{"formula": "monoclinic Pd5Te", "sg": "No. 12", "xc": "r2SCAN+rVV10", "unit cell volume [Å³]": 188.9, "number of atoms in the cell": 12}